First-principles data

According to r2SCAN shifted to the HSE06 gap, monoclinic La₂ScTiS₆ in P2₁/c has a refractive index at long wavelengths of 2.64, an electronic permittivity of 6.99, a refractive index at 589 nm of 2.82, a birefringence at long wavelengths of 0.087, a birefringence at 589 nm of 0.198 and an onset of direct absorption at 1 per μm of 1.95 eV.